Calculated properties

[r2SCAN+rVV10] Ba₄As₂Se (I4̄2d): total spin moment = 0.00 μB per formula unit
[DFT (PBE)] ScTa₂B₂O (Cmmm): total spin moment = 0.00 μB per formula unit
[r2SCAN+D3(BJ)-ATM] V₂W₃O₁₂ (Pbcn) (remark: other calculations of this phase find no net moment): total spin moment = 4.00 μB per formula unit
[r2SCAN meta-GGA] Y₅In₄ (Pnma): total spin moment = 0.00 μB per formula unit
[r2SCAN+rVV10] Tl₃Ce₂PaS₆ (C2/m): total spin moment = 4.00 μB per formula unit
[r2SCANh] FrTaTeO₆ (Imma): total spin moment = 0.00 μB per formula unit
[r2SCAN meta-GGA] TiOCl (Pmmn): total spin moment = 0.00 μB per formula unit
[r2SCAN+rVV10] AgCd₃(H₂PO₃)₈·4H₂O (P1) (remark: the magnetic order is undecided): total spin moment = 1.00 μB per formula unit